Al4Sb3N (space group P-43m) was studied in DFT (PBEsol), where its volume of the conventional unit cell (8 atoms) equals 183.4 Å³.